compound; space group; system; method; remark; result
tetragonal Mg2TeSe; I-42d; neodymium replacing magnesium (Nd_Mg); r2SCAN+rVV10 with HSE06 band edges; further charges may be stable; "zero phonon line (hole capture at charge 0) 2.47 eV; relaxation energy (hole capture at charge 0) 0.36 eV; mean phonon energy (hole capture at charge 0) 21 meV; classical barrier to nonradiative capture (hole capture at charge 0) 3.13 eV; emission peak if radiative (hole capture at charge 0) 2.12 eV; emission width at 300 K (hole capture at charge 0) 0.33 eV"
orthorhombic Lu3AlO6 (lutetium aluminum oxide); Cmc21; chlorine replacing oxygen (Cl_O), on the 4a site, fractional coordinates 0, 0.46, 0.71; r2SCAN with HSE06 band edges; -; "zero phonon line (hole capture at charge 0) 5.06 eV; relaxation energy (hole capture at charge 0) 1.35 eV; mean phonon energy (hole capture at charge 0) 62 meV; lower bound on the Huang Rhys factor (hole capture at charge 0) 21.9; emission peak if radiative (hole capture at charge 0) 3.71 eV"